With PBEsol, we obtain for InBP2 (R3m) a unit-cell volume (hexagonal axes, Z = 3) of 214.3 Å³ and a volume per atom of 17.86 Å³.
With SevenNet-0 (machine-learned potential), we obtain for Ba2SrP2O6 (C2/m) a unit-cell volume of 381.9 Å³ and a number of atoms in the cell of 22.